- orthorhombic RaAg$_2$SiS$_4$ (space group I222, No. 23): PBEsol cell volume V (16 atoms) 368.8 Å³
- rhombohedral TiReS$_3$Se (space group R3m, No. 160): LDA conventional cell volume (hexagonal axes, Z = 3) 313.3 Å³
- trigonal Bi$_2$Te (space group P$\bar{3}$m1, No. 164): HSE06+D3 volume of the unit cell 293.7 Å³, number of formula units Z 3
- trigonal Si$_5$C$_3$Ge$_2$ (space group P3m1, No. 156): PBE volume of the unit cell (10 atoms) 138.4 Å³